Computed values

amorphous O75W25, Zr atom occupying a W site, mean of the individual site values
functional: r2SCAN
remark: the same calculation in HSE06 failed its lab check; a learned potential made the glass
transition level above valence band (0/-1): 1.46 eV
transition level above valence band (-1/-2): 0.91 eV
transition level above valence band (-2/-3): 2.73 eV
transition level above valence band (0/-2): 1.18 eV

rhombohedral Sc6WO12 (R-3), Sc self-interstitial
functional: r²SCAN with HSE06 band edges
remark: further charges may be stable
transition level above valence band (+3/+2): 3.59 eV
transition level above valence band (+2/+1): 3.81 eV

zinc blende ZnS, Zn self-interstitial
functional: DD-RSH-CAM
remark: further charges may be stable
transition level above valence band (+2/0): 3.34 eV
transition level below conduction band (+2/0): 0.74 eV

brannerite-type ZnV2O6 (C2/m), V on Zn's site
functional: HSE06
transition level above valence band (+3/+2): 1.32 eV
transition level below conduction band (+3/+2): 2.50 eV
transition level above valence band (+2/+1): 1.79 eV
transition level below conduction band (+2/+1): 2.03 eV
transition level above valence band (+1/0): 3.13 eV
transition level below conduction band (+1/0): 0.68 eV

InGaAlSb3 (Imm2), Si on Ga's site
functional: HSE06
transition level above valence band (+1/0): 0.95 eV
transition level below conduction band (+1/0): 0.00 eV

amorphous Al3O3N, O on N's site, mean over sites
functional: HSE06
remark: this method failed its lab check in oxides; a learned potential made the glass; the carrier often lies away from the defect
transition level above valence band (+1/0): 4.40 eV
transition level below conduction band (+1/0): 0.17 eV
transition level above valence band (0/-1): 3.92 eV
transition level below conduction band (0/-1): 0.65 eV
transition level above valence band (+1/-1): 4.16 eV
transition level below conduction band (+1/-1): 0.41 eV

cubic ordered Hg0.75Zn0.25S (P-43m), S vacancy
functional: r²SCAN+rVV10 with HSE06 band edges
transition level above valence band (+2/0): 0.67 eV
transition level below conduction band (+2/0): 0.38 eV

tetragonal ordered CuGa0.5Al0.5Se2 (I-42m), Si atom occupying a Ga lattice site
functional: r²SCAN with HSE06 band edges
transition level above valence band (+1/0): 1.35 eV
transition level below conduction band (+1/0): 0.02 eV

hexagonal Bi3(TeO6)(BO3) (P6_3), O self-interstitial
functional: r²SCAN with HSE06 band edges
transition level above valence band (+2/+1): 0.73 eV
transition level below conduction band (+2/+1): 3.30 eV
transition level above valence band (+1/0): 0.73 eV
transition level below conduction band (+1/0): 3.30 eV
transition level above valence band (0/-2): 1.74 eV
transition level below conduction band (0/-2): 2.29 eV

tetragonal BiAl2Se4 (P4/nnc), Br atom occupying a Se lattice site
functional: r²SCAN+rVV10 with HSE06 band edges
transition level above valence band (+1/0): 2.16 eV
transition level below conduction band (+1/0): 0.86 eV

rhombohedral InF3 (R-3c), In self-interstitial
functional: HSE06
remark: further charges may be stable
transition level above valence band (+3/+2): 4.13 eV
transition level below conduction band (+3/+2): 2.33 eV
transition level above valence band (+2/+1): 4.39 eV
transition level below conduction band (+2/+1): 2.06 eV

hexagonal La2O3 (P-3m1), complex formed by a Si atom occupying a La lattice site and an O self-interstitial
functional: HSE06
remark: the host may rearrange around Si_La–O_i(-3)
transition level above valence band (-1/-3): 4.89 eV
transition level below conduction band (-1/-3): 0.42 eV

hexagonal ordered Ba1.5Sr1.5SbN (P6_3/mmc), K atom occupying a Ba lattice site
functional: r²SCAN+rVV10 with HSE06 band edges
transition level above valence band (0/-1): 0.00 eV
transition level below conduction band (0/-1): 1.34 eV

H-LaBO3 (P2_1/m), Be atom occupying a B lattice site
functional: r²SCAN with HSE06 band edges
transition level above valence band (0/-1): 1.02 eV
transition level below conduction band (0/-1): 5.23 eV

monoclinic Sr2CaWO6 (P2_1/c), Ni atom occupying a W lattice site
functional: DD-RSH-CAM
transition level above valence band (+1/-1): 2.70 eV
transition level below conduction band (+1/-1): 3.30 eV
transition level above valence band (-1/-2): 2.84 eV
transition level below conduction band (-1/-2): 3.16 eV
transition level above valence band (-2/-3): 2.87 eV
transition level below conduction band (-2/-3): 3.13 eV

B-Nb2O5, C atom occupying a Nb lattice site
functional: r²SCAN with HSE06 band edges
transition level above valence band (+3/-1): 1.75 eV
transition level below conduction band (+3/-1): 2.32 eV

amorphous O66.67Hf16.67Si16.67, Cu in an interstitial position, mean of the individual site values
functional: HSE06
remark: this method failed its lab check; a learned potential made the glass; the carrier often lies away from the defect
transition level above valence band (+3/+2): 0.24 eV
transition level below conduction band (+3/+2): 5.70 eV

ZnTi(BO3)2 (P21/c), Ti vacancy
functional: r²SCAN with HSE06 band edges
transition level above valence band (-3/-4): 2.26 eV
transition level below conduction band (-3/-4): 2.12 eV

Hg(NO3)(OH) (P21/c), Eu on Hg's site
functional: r²SCAN+rVV10 with HSE06 band edges
transition level above valence band (+1/0): 3.12 eV
transition level below conduction band (+1/0): 0.66 eV
transition level above valence band (0/-1): 3.25 eV

orthorhombic HgCd2Te3 (Cmc2_1), Te vacancy, crystallographic site 4a located at 0, 0.17, 0.37
functional: DD-RSH-CAM
transition level above valence band (+2/0): 0.68 eV
transition level below conduction band (+2/0): 0.71 eV
transition level above valence band (0/-2): 1.33 eV
transition level below conduction band (0/-2): 0.07 eV

NaCl-type LaP, Hf atom occupying a La lattice site
functional: r²SCAN+rVV10 with HSE06 band edges
transition level above valence band (+1/0): 0.12 eV
transition level below conduction band (+1/0): 0.00 eV

orthorhombic Ba2BiInS5 (Cmc2_1), S vacancy, crystallographic site 4a located at 0, 0.5, 0.91
functional: HSE06
remark: further charges may be stable
transition level above valence band (+2/0): 1.20 eV
transition level below conduction band (+2/0): 1.07 eV

4H-SiC, vanadium atom occupying a C lattice site, crystallographic site 2a located at 0, 0, 0.19
functional: HSE06
transition level above valence band (+2/+1): 1.23 eV
transition level below conduction band (+2/+1): 1.91 eV
transition level above valence band (+1/0): 1.82 eV
transition level below conduction band (+1/0): 1.32 eV
measured: SiC (4H, P63mc): defect level above the valence band = 1.4 eV (for V, donor), defect level below the conduction band = 1.6 eV (for V, donor, V4+/V5+, approximate, Hall effect)

ZnInGaO4 (R3m), V on Ga's site
functional: DD-RSH-CAM
transition level above valence band (+1/0): 2.71 eV
transition level below conduction band (+1/0): 1.75 eV